{"compound": "WTl3O3F3", "space_group": "R3, No. 146", "method": "HSE06", "remark": "doubtful: it relaxed to a cell whose proportions differ from the given one's by over 8%", "unit cell volume (hexagonal axes, Z = 3) [Å³]": 584.0}